First-principles data

formula  symmetry  system  method  remark  result
Rb3GdSc2O6  I-42d  -  HSE06 hybrid DFT  -  atomic volume 20.4 Å^3/atom
orthorhombic CdBeTe2  Pmc21, No. 26  -  r2SCAN+rVV10  without LO-TO splitting  ω_max(Γ) 465 cm^-1
monoclinic K3NaTh2O6  C2/c, No. 15  Th-on-Na antisite (ThNa)  r2SCAN with HSE06 band edges  -  ZPL position for hole capture by a center of charge +2 4.20 eV; Franck-Condon shift dFC for capture of a hole by a center of charge +2 0.89 eV; mean phonon energy Eph for capture of a hole by the +2 charge state 57 meV; Huang–Rhys factor S (lower bound, hole capture, q = +2) 15.6; classical barrier for nonradiative hole capture in charge state +2 3.05 eV; luminescence band maximum for radiative capture of a hole by the defect with charge +2 3.30 eV
tetragonal CaY2In  P4/mmm, No. 123  -  r2SCAN meta-GGA  -  DOS(EF) 0.58 per eV per atom
rhombohedral PdPt2Bi2  R-3m, No. 166  -  DFT (PBEsol)  -  minimum optical phonon frequency ω_min at the Γ point (imaginary modes negative) 80.41 cm^-1
orthorhombic Sc6InS4(001) surface  Cmcm, No. 63  a half layer of Sc termination above S  r2SCAN meta-GGA  -  mean of the two principal surface stresses (tension positive) 0.4 N/m
tetragonal FeCo2CuN  P4/mmm, No. 123  -  r2SCAN meta-GGA  -  spontaneous magnetization 1.30 T; spin polarization at EF -60 %
monoclinic MoNiRu  P21/m, No. 11  -  r2SCAN meta-GGA  -  bare intraband plasma frequency ħω_p 4.13 eV; lowest of the three principal unscreened plasma energies 3.67 eV; lowest-energy plasmon 11.94 eV; total solar absorptance of an opaque surface 33 %; daylight transmission at 10 nm thickness 10 %; hyperbolic spectral bandwidth Δ(ħω) 0.00 eV